## CaSnAs in P4/nmm, no. 129
Eliashberg theory (on r2SCAN's linear response, with PBEsol's spin-orbit correction) results
λ⟨ω²⟩ (r2SCAN, with any SOC correction): 74 meV²
α²F-weighted log-average phonon energy from r2SCAN, including any correction for SOC: 10.0 meV